| Crystal | Space group | Functional | Result |
|---|---|---|---|
| monoclinic BiLiBr4 | C2/m | PBE+D3(BJ) | unit cell volume (12 atoms) 355.9 Å³ |
| monoclinic CuAgO2 | C2 | r²SCAN+U | unit cell volume (16 atoms) 200.2 Å³ |